## BaAg2BiS4 (I-42m)
r2SCAN+rVV10 results
electrons per atom (filled shells, Ag 4d): 9.7
band centre from the Fermi level (filled shells, Ag 4d): -4.27 eV
electrons per atom (filled shells, Ba 5p): 6.0
band centre from the Fermi level (filled shells, Ba 5p): -12.55 eV
electrons per atom (filled shells, Bi 6s): 2.0
band centre from the Fermi level (filled shells, Bi 6s): -10.76 eV

## C14H4S12 (P-1), biaxial ε_∥ = +2.4%, (010) plane
rVV10 results
energy relative to the unstrained cell: 1.787 meV/atom
mean in-plane stress, positive in tension: 0.751 GPa

## Pt2Ag5Au4 (P2/m)
r²SCAN results
states at the Fermi level: 0.31 per eV per atom

## Mg2Au2Sb (P4/mbm)
r²SCAN results
plasma frequency: 6.72 eV
rms Fermi velocity: 10.5 ×10⁵ m/s
resistivity times mean free path: 12.6 ×10⁻¹⁶ Ω m²
lowest plasma frequency: 5.80 eV
highest plasma frequency: 8.26 eV
resistivity times mean free path along best axis: 8.79 ×10⁻¹⁶ Ω m²

## Sr3Au4Si2 (C2/m)
r²SCAN results
plasma frequency: 2.91 eV
rms Fermi velocity: 4.29 ×10⁵ m/s
resistivity times mean free path: 30.4 ×10⁻¹⁶ Ω m²
lowest plasma frequency: 1.23 eV
highest plasma frequency: 4.28 eV
resistivity times mean free path along best axis: 14.7 ×10⁻¹⁶ Ω m²

## CsTmS2 (R-3m)
HSE06 results
remark: 4f levels left out
theoretical band gap: 3.0 eV

## LiNbO3-type FeScO3 (R3c), at 300 K
r2SCAN+U results
median free path (heat carriers): 45 nm
median speed (heat carriers): 4.1 km/s
median lifetime (heat carriers): 10 ps

## PbCuScS3 (Cmcm)
r²SCAN results
field gradient Vzz (Pb): 7.72 ×10²¹ V/m²
field gradient's asymmetry (Pb): 0.73
field gradient Vzz (Cu): 1.14 ×10²¹ V/m²
field gradient's asymmetry (Cu): 0.88
quadrupole coupling size (Cu): 6.06 MHz
highest NQR line (Cu): 3.40 MHz

## TiMoSe2Te2 (P3m1), biaxial ε_∥ = +2.4%, (0001) plane
rev-vdW-DF2 results
remark: doubtful: the average over energy may be far from the value at the Fermi level itself, and can even change the other way
density of states within about 0.2 eV of the Fermi level: 0.350 states/eV per atom

## Sc5Sb4S (I4/mmm), (110) facet, thickness t = 8.6 Å
SOGGA results
remark: doubtful: it includes the strain energy of another functional's geometry
surface energy: 0.6 J/m2

## K5Pu3O12 (P-62m)
r²SCAN results
magnetic moment: 0.2 μB/atom

## high-temperature trivanadium pentoxide (C2/c), pressure: 5 GPa
PBEsol results
magnetic moment: 0.6 μB/atom

## IrAgSn4 (P4/mmm)
PBEsol results
volume: 23 Å³/atom

## NbHfPt2Se8 (C2/m)
HSEsol results
theoretical band gap: 0.0 eV

## Na2Ta2Se3S (P3m1)
PET-OMat-S (machine-learned potential) results
volume: 20 Å³/atom

## tetragonal HfSiS(001)/cubic BeSe(110) interface
r2SCAN+rVV10 results
shortest distance across: 2.15 Å
interface dipole: -0.22 eV